Simulation summary

compound	space group	system	method	remark	result
ZnScRhO4	Imma	-	r2SCAN + spin-orbit coupling	The undoped crystal's own electrons and holes change the coefficient by 10 μV/K or more up to 10¹⁸ per cm³ at 900 K, and the second set's often at heavier doping and lower temperature too. Those values hang on the gap, and on giving electrons and holes the same relaxation time. r2SCAN usually makes a gap too narrow. HSE06 gives these bands a gap of 2.66 eV	intrinsic σ/τ along the a axis at 600 K 6.5e-05 ×10¹⁸ per Ω m s; intrinsic σ/τ along the a axis at 900 K 0.0056 ×10¹⁸ per Ω m s; ratio of b-axis electrical conductivity to relaxation time at 600 K without doping 6.9e-05 ×10¹⁸ per Ω m s; ratio of b-axis electrical conductivity to relaxation time at 900 K without doping 0.0058 ×10¹⁸ per Ω m s; undoped electrical conductivity over relaxation time along the c axis at 600 K 6.8e-05 ×10¹⁸ per Ω m s; undoped electrical conductivity over relaxation time along the c axis at 900 K 0.0060 ×10¹⁸ per Ω m s
calcium lead cadmium telluride CaPb₂CdTe₄	No. 10	-	r2SCAN+rVV10	-	D(EF) with spin-orbit interaction 0.01 per eV per atom
lithium nickel titanium oxide LiNiTiO₄	No. 15	-	Boltzmann equation in r2SCAN+U	without scattering by spins	r2SCAN+U Boltzmann-transport phonon thermal conductivity anisotropy factor (highest/lowest direction) at T = 300 K 1.73; lowest directional κL at 300 K (r2SCAN+U, phonon BTE) 6.57 W/mK; r2SCAN+U direction-averaged lattice thermal conductivity κL at 300 K 8.18 W/mK
BiSb₃O₈	No. 5	+2% biaxial strain in the (001) plane	r²SCAN	-	cell length a 12.31 Å; cell parameter along the b axis 4.985 Å; unit-cell parameter c 5.384 Å; ρ_calc 7.315 g cm⁻³; average nearest-neighbor distance 2.012 Å; minimum first-shell distance around O 1.977 Å
bismuth rhodium oxide BiRh₃O₆	No. 65	at 600 K	r²SCAN	-	cutoff frequency for 50% of the phonon heat transport 58 cm⁻¹; cutoff frequency for 90% of the phonon heat transport 233 cm⁻¹
potassium niobium selenide K₃NbSe₄	No. 62	Mn dopant on a Nb site	r2SCAN+rVV10 with HSE06 band edges	further charges may be stable	0–0 transition energy for hole capture starting from charge state -1 1.54 eV; lattice relaxation energy for hole capture by the -1 charge state 0.55 eV; average vibrational quantum for hole capture by a center of charge -1 17 meV; lower bound on the Huang–Rhys factor S for hole capture in charge state -1 32.1; classical barrier for nonradiative hole capture in charge state -1 0.44 eV; emission peak energy for radiative hole capture in charge state -1 0.99 eV
YB4	P4/mbm	La substituting for Y, 1 in 8	MVS	-	near-Fermi-level density of states (DOS, window half-width ≈ 0.4 eV) 0.112 states/eV per atom
zirconium aluminum carbide Zr₅Al₂C₃	No. 166	-	r²SCAN	-	superconducting critical temperature Tc at μ* = 0.10 0.29 K; superconducting critical temperature Tc at μ* = 0.16 0.00 K
TiRh5	Cmmm	-1% uniaxial strain along [001]	PBEsol	-	min. optical phonon freq. at Γ (imag. as negative) 141.6 cm⁻¹
δ-gallium selenide	-	H interstitial	HSE06	-	(+1/-1) transition level above the valence band 0.85 eV; (+1/-1) transition level below the conduction band 1.01 eV
Ni3FeS4	I-42m	-	PBEsol	without LO-TO splitting	highest-frequency Γ mode without LO–TO splitting 435 cm⁻¹
lithium indium aluminum selenide Li₂InAlSe₄	No. 82	-	PBEsol	-	second-order elastic constant C33 49.85 GPa; second-order elastic constant C44 22.88 GPa; highest phonon frequency at q = 0 for the cell used in the calculation 361.1 cm⁻¹; ν_VRH 0.317; longitudinal wave speed cL in a polycrystal 3.734 km s⁻¹; polycrystalline shear wave velocity 1.933 km s⁻¹